PET-OMAD-S+D3(BJ) (machine-learned potential) run on epsilon-gallium telluride (space group P-6m2, No. 187), 2D sheet, 1 layer finished: cleavage energy = 0.51 J/m2
rev-vdW-DF2 run on β-H2CoO2, 2D sheet, 1 layer finished: cleavage energy = 0.54 J/m2
DFT-LDA run on WMo3O12 (space group Cm), sheet, 1 layer finished: cleavage energy = 0.41 J/m2
MACE-MPA-0+D3(BJ) (machine-learned potential) run on SnZnSe2 (space group R3m), sheet, 2 layers finished: cleavage energy = 0.41 J/m2
r2SCAN+rVV10 run on carbon (space group Fmmm, No. 69), 2D sheet, 1 layer finished: cleavage energy = 0.36 J/m2
PBE+D3(BJ) run on MoW3S8 (molybdenum tungsten sulfide) (space group R3m, No. 160), 2D sheet, 1 layer finished: cleavage energy = 0.55 J/m2
vdW-DF-cx run on alpha-tin monosulfide (space group Pnma, No. 62), 2D sheet, 1 layer finished: cleavage energy = 0.62 J/m2
MACE-MPA-0+D3(BJ) (machine-learned potential) run on 1T-hafnium disulfide (space group P-3m1, No. 164), 2D sheet, 2 layers finished: cleavage energy = 0.36 J/m2
PET-OMAD-S+D3(BJ) (machine-learned potential) run on BiInSe2Te (space group R3m, No. 160), 2D sheet, 2 layers finished: cleavage energy = 0.71 J/m2
PBE+D3(BJ) run on WMo3S8 (space group Cm), sheet, 1 layer finished: cleavage energy = 0.53 J/m2
rev-vdW-DF2 run on germanium carbide (space group Imm2, No. 44), 2D sheet, 2 layers (remark: doubtful) finished: cleavage energy = 0.21 J/m2
PET-MAD-S 1.6+D3(BJ) (machine-learned potential) run on Bi5SbTe9 (space group Cm, No. 8), 2D sheet, 2 layers finished: cleavage energy = 0.33 J/m2
PBE+D3(BJ) run on NbBiCl (niobium bismuth chloride) (space group P3m1, No. 156), 2D sheet, 3 layers finished: cleavage energy = 0.49 J/m2
PBE+D3(BJ) run on BiSbSeTe2 (space group R3m), sheet, 2 layers finished: cleavage energy = 0.46 J/m2
PBE+D3(BJ) run on PbSnI4 (space group P2/m), sheet, 1 layer finished: cleavage energy = 0.20 J/m2
MACE-MPA-0+D3(BJ) (machine-learned potential) run on Hf2TiS6 (space group C2/m), sheet, 2 layers finished: cleavage energy = 0.40 J/m2
PET-OMAD-S+D3(BJ) (machine-learned potential) run on tungsten disulfide (space group P63/mmc, No. 194), 2D sheet, 3 layers finished: cleavage energy = 0.96 J/m2
PET-MAD-S 1.6+D3(BJ) (machine-learned potential) run on tetradymite (Bi2Te2S) (space group R-3m), sheet, 1 layer finished: cleavage energy = 0.34 J/m2
rev-vdW-DF2 run on GeSb2Te4 (space group R3m), sheet, 1 layer finished: cleavage energy = 0.35 J/m2
PBE+D3(BJ) run on rhombohedral bismuth triiodide, 2D sheet, 3 layers finished: cleavage energy = 0.22 J/m2
PBE+D3(BJ) run on PbHfNP (space group R3m, No. 160), 2D sheet, 3 layers (remark: doubtful) finished: cleavage energy = 0.74 J/m2
PBE+D3(BJ) run on Bi3SbTe6 (space group Cm, No. 8), 2D sheet, 1 layer finished: cleavage energy = 0.44 J/m2
PBE+D3(BJ) run on Mo3S4Se2 (space group Cm), sheet, 1 layer finished: cleavage energy = 0.51 J/m2
rVV10 run on SnBiSbTe4 (space group C2/m), sheet, 2 layers finished: cleavage energy = 0.42 J/m2
MACE-MPA-0+D3(BJ) (machine-learned potential) run on Janus SnSSe (space group P3m1), sheet, 2 layers finished: cleavage energy = 0.38 J/m2
PBE+D3(BJ) run on WMoS4 (tungsten molybdenum sulfide) (space group Pm, No. 6), 2D sheet, 2 layers finished: cleavage energy = 0.56 J/m2
rev-vdW-DF2 run on In2ClBr (space group Amm2, No. 38), 2D sheet, 3 layers finished: cleavage energy = 0.32 J/m2
PBE+D3(BJ) run on LiPO2H2 (space group C2/m), sheet, 2 layers finished: cleavage energy = 0.23 J/m2
MACE-MPA-0+D3(BJ) (machine-learned potential) run on Bi2Sb2SeSTe4 (space group Cm, No. 8), 2D sheet, 3 layers finished: cleavage energy = 0.45 J/m2
PBE+D3(BJ) run on VSnS4 (space group C2/m), sheet, 2 layers (remark: doubtful: the cells may differ in a second way, such as a distortion that only some of them made, so their differences needn't come from the stated change) finished: cleavage energy = 0.40 J/m2
r2SCAN+D3(BJ) run on Ga2TeSe (space group P63mc, No. 186), 2D sheet, 2 layers finished: cleavage energy = 0.27 J/m2
PBE+D3(BJ) run on SnPtS4 (tin platinum sulfide) (space group P2/m, No. 10), 2D sheet, 1 layer finished: cleavage energy = 0.42 J/m2